| crystal | symmetry | case | method | remark | result |
|---|---|---|---|---|---|
| cubic WKRb₂F₆ | No. 225 | - | r²SCAN+U | - | electron band mass 0.52 m0 |
| BiO$_2$SY | P2$_1$/m | - | DFT-r2SCAN | - | electron mass parallel to the b-axis 0.56 m0; electron m* at 9° relative to [10$\bar{1}$] 0.58 m0; electron m* at 2° relative to [101] 2.9 m0 |
| As$_4$Be$_3$K$_2$Si | C222 | - | DFT-r2SCAN | - | energy above the hull (EAH) 2 meV atom⁻¹; atomization energy per atom 3.38 eV/atom; calculated density 3.52 g/cc |
| BeCN$_2$ | I$\bar{4}$2d | $\mathrm{N_{i}}$ defect | DFT-HSE06 | - | charge-state transition level (2-/3-) referenced to the VBM 5.34 eV; charge-state transition level (2-/3-) under the CBM 0.47 eV |
| Fe$_2$K$_4$O$_5$ | P2$_1$/c | at 300 K | r²SCAN+U | - | percentage ratio of third-order to harmonic forces under classical thermal sampling 22; four-phonon percentage of the total scattering rate of heat-carrying phonons 14; coherence contribution to lattice thermal conductivity in percent 23 |
| Ca$_2$Cl$_8$PbSn | P2/m | - | r²SCAN+rVV10 | - | calculated band gap E$_g$ 3.42 eV |
| AcBaGa$_3$O$_7$ | Cmm2 | - | DFT-r2SCAN | - | principal EFG component V$_{zz}$ at the Ba site -11.5 ×10²¹ V/m²; η of the EFG at Ba 0.16; absolute value of the nuclear quadrupole coupling constant of barium 65.6 MHz; highest NQR transition frequency for Ba 33.0 MHz; principal EFG component V$_{zz}$ at the Ac site -42.5 ×10²¹ V/m²; η of the EFG at Ac 0.34 |
| crystalline IrNi/a-HfO$_2$ stack, with 2 interfacial O atoms per nm² | - | - | DFT-r2SCAN | a learned potential made the glass | work function Φ of the detached electrode 5.729 eV; unrelaxed W$_{ad}$ 1.773 J/m^2 |
| Co2TiSi | Fm-3m | - | DFT-r2SCAN | - | L* value 74; color coordinate a* -1; color parameter b* -9; chroma in the CIE L*a*b* colour space 9 |
| NiPdSe$_4$ | P2/m | - | r²SCAN+rVV10 | - | ε$_1$ at 633 nm -7.7; ε$_2$ at 633 nm 27 |
| AgSe2 | Pnnm | - | DFT-r2SCAN | - | rms atomic displacement of silver per Cartesian direction at 0 K 0.047 angstrom; rms atomic displacement of selenium per Cartesian direction at 0 K 0.048 angstrom |
| Ca4N2HCl | R-3m | - | PET-OMAD-S (machine-learned potential) | - | E$_f$ -1.29 eV/atom |
| Al$_4$Fe$_5$ | I4/mmm | - | phonons alone in PBEsol, with the spins held in order, at 300 K | - | phonon-limited electron mean free path at 300 K 7.0 nm; phonon contribution to the electrical resistivity at 300 K 24.13 μΩ cm |
| NiPTa$_4$ | I422 | - | DFT-r2SCAN | - | (ρλ)_max (worst transport axis) 26.2 ×10⁻¹⁶ Ω m² |
| Fe$_3$Mo$_6$N$_2$Ni | P2$_1$ | - | DFT-r2SCAN | - | orbital-resolved DOS at E$_F$ for Mo 4d (eV⁻¹ per Mo atom) 0.55; orbital-resolved DOS at E$_F$ for Fe 3d (eV⁻¹ per Fe atom) 0.79; orbital-resolved DOS at E$_F$ for Ni 3d (eV⁻¹ per Ni atom) 0.55; orbital-resolved DOS at E$_F$ for N 2p (eV⁻¹ per N atom) 0.068 |
| As$_3$Ba$_2$La$_2$ | R$\bar{3}$m | - | optB86b-vdW | - | V/N 37.1 Å^3/atom |